Computed values

Within DFT (r2SCAN), TiAlSi (Cmcm) is found to have a magnetic moment of 0.00 μB/formula unit. Within revPBE, NbFeS4 (P-6m2) (remark: another spin order may be lower) is found to have a magnetic moment per formula unit of 1.63 μB. Zn4KAs3 (R-3m) was studied in r2SCAN+rVV10, where its total spin moment equals 0.00 μB per formula unit. NbNaO3 (P2/c) was studied in DFT (r2SCAN), where its total magnetic moment equals 0.00 μB per formula unit. Within r2SCAN+U, CoMn7P12O48 (P1) is found to have a total magnetic moment of 0.00 μB/formula unit. MgBi4O9 (P2/c) was studied in hybrid DFT (HSE06), where its total magnetic moment equals 0.00 μB/formula unit. Ti6Fe6Zn11O32 (R3) was studied in r2SCAN+U, where its magnetic moment equals 0.00 μB per formula unit. Within DFT (r2SCAN), Pb2Pd3Sb (P63/mmc) is found to have a magnetic moment per formula unit of 0.00 μB.